MACE-MPA-0 (machine-learned potential) predicts that KBiZr2O6 [P4/mmm] has a unit cell volume of 146.2 Å³ and a number of formula units Z of 1.
EAM (force field) gives TaWMo [P3m1] a unit cell volume of 49.31 Å³ and a number of formula units Z of 1.
r2SCAN gives Ti2Cr4Si5 [Ibam] a unit cell volume of 558.8 Å³ and a number of formula units Z of 4.
PET-MAD-S 1.6 (machine-learned potential) predicts that Nb3VRh4In2 [Amm2] has a unit cell volume (20 atoms) of 327.5 Å³.
LDA predicts that GaBrI2 [P-1] has a unit cell volume (Z = 2) of 274.0 Å³.
r2SCAN+rVV10 gives C18H36N8O8S2 [P-1] a unit cell volume (72 atoms) of 610.6 Å³ and a volume per atom of 8.480 Å³.
r2SCAN gives AuAg2In [P4/mmm] a unit cell volume (Z = 1) of 73.54 Å³ and a volume per atom of 18.39 Å³.
r2SCAN gives CsZr22Si16Te4 [Cmmm] a unit cell volume (86 atoms) of 1815 Å³.
PBEsol gives Fe5CoAl6 [Cmmm] a unit cell volume of 275.1 Å³, a number of formula units Z of 2 and a volume per atom of 11.46 Å³.
r2SCAN+rVV10 gives ordered GeSe0.5S1.5 [P42/nmc] a unit cell volume (24 atoms) of 572.6 Å³.
r2SCAN+D3(BJ) gives PbSiAs2 [R3m] a unit cell volume (hexagonal axes, 12 atoms) of 346.3 Å³.
r2SCAN gives TiPdGe [Pnma] a unit cell volume (12 atoms) of 185.6 Å³.
r2SCAN+rVV10 predicts that RbNaSiO3 [P21] has a unit cell volume of 172.4 Å³ and a number of formula units Z of 2.
PBE+D3(BJ) predicts that BiSbTe3 [Cm] has a unit cell volume (10 atoms) of 326.2 Å³ and a volume per atom of 32.62 Å³.
PET-OMat-S (machine-learned potential) predicts that LaNiNb2O7Cl [P4/mmm] has a unit cell volume (12 atoms) of 183.2 Å³ and a volume per atom of 15.27 Å³.
PET-OMAD-S (machine-learned potential) gives cubic K2AgSbCl6 a unit cell volume of 1154 Å³ and a number of formula units Z of 4.
MACE-MPA-0 (machine-learned potential) gives ScZnTlC2 [P-4m2] a unit cell volume of 81.85 Å³ and a number of formula units Z of 1.
r2SCAN gives BaTa2O6 [Pmma] a unit cell volume of 254.2 Å³, a number of formula units Z of 2 and a volume per atom of 14.12 Å³.
PET-MAD-S 1.6+D3(BJ) (machine-learned potential) gives Ga2SeS [R3m] a unit cell volume (hexagonal axes) of 274.0 Å³, a number of formula units Z of 3 and a volume per atom of 22.83 Å³.
r2SCAN predicts that Zr3SnO8 [P-43m] has a unit cell volume (Z = 1) of 134.9 Å³.
EAM (force field) predicts that TiMo [P21/m] has a unit cell volume (Z = 2) of 66.60 Å³.
r2SCAN gives KSnI3 [Pnma] a unit cell volume (20 atoms) of 856.0 Å³.
PBEsol gives ordered Hg0.5Zn0.5S [P3m1] a unit cell volume (4 atoms) of 88.79 Å³.
r2SCAN gives Rh3Sn [P63/mmc] a unit cell volume (8 atoms) of 120.9 Å³ and a volume per atom of 15.11 Å³.
r2SCAN+rVV10 predicts that CsTl4Br5 [P4/mmm] has a unit cell volume of 322.0 Å³, a number of atoms in the cell of 10 and a volume per atom of 32.20 Å³.
r2SCAN gives InGa3As3Sb [P3m1] a unit cell volume of 205.8 Å³ and a number of formula units Z of 1.
r2SCAN gives PbSn4SeTe4 [I4/mmm] a unit cell volume (20 atoms) of 635.1 Å³ and a volume per atom of 31.75 Å³.
HSE06 gives Zr2Se [P4/nmm] a unit cell volume of 127.9 Å³ and a number of atoms in the cell of 6.
PBE+D3(BJ) gives AuAlSTe [R3m] a unit cell volume (hexagonal axes) of 304.7 Å³, a number of atoms in the cell of 12 and a volume per atom of 25.39 Å³.
LDA predicts that ZnAl2SiAs4 [I-42m] has a unit cell volume (Z = 2) of 345.4 Å³ and a volume per atom of 21.59 Å³.
MACE-MPA-0+D3(BJ) (machine-learned potential) gives CdS [P63/mmc] a unit cell volume of 80.51 Å³ and a number of formula units Z of 2.
MACE-MPA-0 (machine-learned potential) gives MgCaO2 [P3m1] a unit cell volume (16 atoms) of 243.0 Å³.